First-principles data

According to HSE06+SOC, p-type carriers in hexagonal boron nitride has a thermopower S with 1e+18 carriers/cm³ at 300 K of 735 uV/K, a thermopower S with 1e+19 carriers/cm³ at 300 K of 537 uV/K, a thermopower S with 1e+20 carriers/cm³ at 300 K of 339 uV/K and a thermopower S with 1e+21 carriers/cm³ at 300 K of 142 uV/K.
According to r2SCAN+SOC, mobile electrons in GeP2Se6 (space group R3) (remark: The undoped crystal's own electrons and holes change the coefficient by 10 μV/K or more up to 10¹⁸ per cm³ at 600 K and up to 10¹⁹ at 900 K, and the second set's often at heavier doping and lower temperature too. Those values hang on the gap, and on giving electrons and holes the same relaxation time. r2SCAN usually makes a gap too narrow. HSE06 gives these bands a gap of 1.01 eV) has a thermopower S with 1e+18 carriers/cm³ at 300 K of -303 uV/K, a thermopower S with 1e+19 carriers/cm³ at 300 K of -129 uV/K, a thermopower S with 1e+20 carriers/cm³ at 300 K of -61 uV/K and a thermopower S with 1e+21 carriers/cm³ at 300 K of -58 uV/K.
According to HSE06+SOC, electrons in Sr5Se4S (space group I4/mmm) has a thermopower S with 1e+18 carriers/cm³ at 300 K of -487 uV/K, a thermopower S with 1e+19 carriers/cm³ at 300 K of -292 uV/K and a thermopower S with 1e+20 carriers/cm³ at 300 K of -118 uV/K.
At the r2SCAN+SOC level, holes in Ca4OCl6 (space group P63mc) (remark: The holes are so heavy that they may hop rather than move in bands, which the calculation assumes) shows a thermopower S with 1e+18 carriers/cm³ at 300 K of 740 uV/K, a thermopower S with 1e+19 carriers/cm³ at 300 K of 542 uV/K, a thermopower S with 1e+20 carriers/cm³ at 300 K of 345 uV/K and a thermopower S with 1e+21 carriers/cm³ at 300 K of 159 uV/K.
According to r2SCAN+SOC, electrons in trigonal Se (space group P3121) (remark: The undoped crystal's own electrons and holes change the coefficient by 10 μV/K or more up to 10¹⁸ per cm³ at 900 K, and the second set's often at heavier doping and lower temperature too. Those values hang on the gap, and on giving electrons and holes the same relaxation time. r2SCAN usually makes a gap too narrow. HSE06 gives these bands a gap of 1.54 eV) has a thermopower S with 1e+18 carriers/cm³ at 300 K of -371 uV/K, a thermopower S with 1e+19 carriers/cm³ at 300 K of -185 uV/K, a thermopower S with 1e+20 carriers/cm³ at 300 K of -63 uV/K and a thermopower S with 1e+21 carriers/cm³ at 300 K of -48 uV/K.
According to r2SCAN+SOC, p-type carriers in TbCuPb (space group P63mc) (remark: The undoped crystal's own electrons and holes change the coefficient by 10 μV/K or more up to 10²⁰ per cm³ at 300 K, up to 10²⁰ at 600 K and up to 10²¹ at 900 K, and the second set's often at heavier doping and lower temperature too. Those values, of which some even have their sign reversed, hang on the overlap, and on giving electrons and holes the same relaxation time. r2SCAN can close a real gap. In the DFT code and without spin-orbit coupling, HSE06 gives these bands no gap) has a thermopower S with 1e+18 carriers/cm³ at 300 K of -16 uV/K, a thermopower S with 1e+19 carriers/cm³ at 300 K of -16 uV/K, a thermopower S with 1e+20 carriers/cm³ at 300 K of -16 uV/K and a thermopower S with 1e+21 carriers/cm³ at 300 K of 6 uV/K.
According to r2SCAN+SOC, mobile electrons in In2BP3O12 (space group P63/m) has a thermopower S with 1e+18 carriers/cm³ at 300 K of -420 uV/K, a thermopower S with 1e+19 carriers/cm³ at 300 K of -228 uV/K and a thermopower S with 1e+20 carriers/cm³ at 300 K of -76 uV/K.
According to r2SCAN+SOC, electrons in Pb5ZrTi4O15 (space group Cmm2) has a thermopower S with 1e+18 carriers/cm³ at 300 K of -605 uV/K, a thermopower S with 1e+19 carriers/cm³ at 300 K of -407 uV/K, a thermopower S with 1e+20 carriers/cm³ at 300 K of -214 uV/K and a thermopower S with 1e+21 carriers/cm³ at 300 K of -41 uV/K.
At the r2SCAN+SOC level, electrons in WSiO5 (space group C2/c) shows a thermopower S with 1e+18 carriers/cm³ at 300 K of -642 uV/K, a thermopower S with 1e+19 carriers/cm³ at 300 K of -444 uV/K, a thermopower S with 1e+20 carriers/cm³ at 300 K of -252 uV/K and a thermopower S with 1e+21 carriers/cm³ at 300 K of -90 uV/K.
According to r2SCAN+SOC, p-type carriers in Hf2ZrGeO8 (space group I-42m) has a thermopower S with 1e+18 carriers/cm³ at 300 K of 695 uV/K, a thermopower S with 1e+19 carriers/cm³ at 300 K of 497 uV/K, a thermopower S with 1e+20 carriers/cm³ at 300 K of 306 uV/K and a thermopower S with 1e+21 carriers/cm³ at 300 K of 158 uV/K.
At the HSE06+SOC level, mobile electrons in K2LiAlP2 (space group Ibam) shows a thermopower S with 1e+18 carriers/cm³ at 300 K of -475 uV/K, a thermopower S with 1e+19 carriers/cm³ at 300 K of -281 uV/K, a thermopower S with 1e+20 carriers/cm³ at 300 K of -116 uV/K and a thermopower S with 1e+21 carriers/cm³ at 300 K of -57 uV/K.
At the r2SCAN+SOC level, mobile electrons in ZnC4O4·2H2O (space group C2/c) (remark: The electrons are so heavy that they may hop rather than move in bands, which the calculation assumes) shows a thermopower S with 1e+18 carriers/cm³ at 300 K of -790 uV/K, a thermopower S with 1e+19 carriers/cm³ at 300 K of -591 uV/K, a thermopower S with 1e+20 carriers/cm³ at 300 K of -393 uV/K and a thermopower S with 1e+21 carriers/cm³ at 300 K of -196 uV/K.